Computed values

Task: estimate the hybrid DFT (HSE06) result for Mg3CaTe4 (Pmn21, orthorhombic).
Answer: net magnetic moment 0.00 μB per formula unit

Q: What does r²SCAN+rVV10 give for Cu3Y3Sb4 (I-43d, cubic)?
A: The total spin moment is 0.00 μB/formula unit.

Q: What does DFT (r2SCAN) give for Ca2NaN6 (Immm, orthorhombic)?
A: The net moment per formula unit is 0.00 μB.

Task: estimate the LAK result for AlAgCo2 (Fm-3m, cubic) (remark: another spin order may be lower).
Answer: net magnetic moment 2.60 μB/formula unit

Q: What does TASK give for Mg2GdLi (I4/mmm)?
A: The total magnetic moment is 0.00 μB/formula unit.

Task: estimate the r²SCAN+rVV10 result for Ni2SiTe4 (R-3m, rhombohedral).
Answer: net moment 0.00 μB/formula unit

Q: What does DFT (r2SCAN) give for FeCaC2 (Cc, monoclinic)?
A: The total magnetic moment per formula unit is 0.00 μB.

Q: What does DFT (PBEsol) give for PdCo (C2/m, monoclinic) (remark: another spin order may be lower)?
A: The total magnetic moment per formula unit is 2.23 μB.

Q: What does r²SCAN+U give for CsCrVF6 (Imma)?
A: The magnetic moment is 6.00 μB/formula unit.

Task: estimate the hybrid DFT (HSE06) result for FeCo2Rh (Pnma) (remark: doubtful: it relaxed to a cell whose proportions differ from the given one's by over 8%; another spin order may be lower).
Answer: total magnetic moment 8.27 μB/formula unit

Task: estimate the r²SCAN+rVV10 result for Ba5P3Cl (P63/mcm, hexagonal).
Answer: net magnetic moment 0.00 μB per formula unit

Task: estimate the r²SCAN50 result for CrYF6 (R-3, rhombohedral) (remark: other calculations of this phase find no net moment).
Answer: magnetic moment 3.00 μB/formula unit

Task: estimate the BEEF-vdW result for L21 AlCo2Ta.
Answer: total magnetic moment 2.0 μB/formula unit

Q: What does DFT (r2SCAN) give for PdBi2 (Fm-3m)?
A: The total magnetic moment is 0.00 μB per formula unit.

Task: estimate the DFT (r2SCAN) result for Sn3CuBa (I4mm, tetragonal).
Answer: net moment 0.00 μB/formula unit

Q: What does DFT (r2SCAN) give for BeZn2O3 (Imm2, orthorhombic)?
A: The net moment is 0.00 μB/formula unit.

Q: What does DFT (r2SCAN) give for Ru3B (P6322, hexagonal)?
A: The net magnetic moment is 0.00 μB per formula unit.

Task: estimate the DFT (r2SCAN) result for LuY3H4 (Fm-3m).
Answer: total spin moment per formula unit 0.00 μB

Q: What does hybrid DFT (HSE06) give for BeGeN2 (Pmc21)?
A: The magnetic moment is 0.00 μB/formula unit.

Q: What does rev-vdW-DF2 give for Co3Fe (P4/mmm, tetragonal)?
A: The magnetic moment per formula unit is 7.16 μB.

Task: estimate the r²SCAN+rVV10 result for Hf8Tl3Pb3B4Bi2 (P-6m2, hexagonal).
Answer: total magnetic moment per formula unit 0.00 μB

Task: estimate the hybrid DFT (HSE06) result for U2KS6 (Immm, orthorhombic) (remark: doubtful: the k-mesh, or the interpolation on it, may be too coarse; another spin order may be lower).
Answer: magnetic moment per formula unit 3.40 μB

Task: estimate the r²SCAN+rVV10 result for Hf4CNCl4 (P2/m, monoclinic).
Answer: total magnetic moment per formula unit 0.00 μB

Task: estimate the DFT (PBE) result for NbCrF6 (I4/mmm, tetragonal) (remark: other calculations of this phase find no net moment).
Answer: magnetic moment 3.00 μB/formula unit